Calculated properties

With PBEsol, we obtain for NaLiTiCrSe₄ [P2/m] (1/1 SL) (remark: doubtful: it includes the strain energy of another functional's geometry) a ΔHf of -1.0 eV atom⁻¹.